Simulation summary

Crystal, Symmetry, Method, Hole effective mass (harmonic mean over directions) [m_0]
CdAlPSe, R3m, LMBJ, 0.457